{"formula": "Hf4AsN4Te", "sg": "P-1", "xc": "HSEsol", "conventional cell volume [Å³]": 351.8, "number of atoms in the cell": 20, "volume per atom [Å³]": 17.59}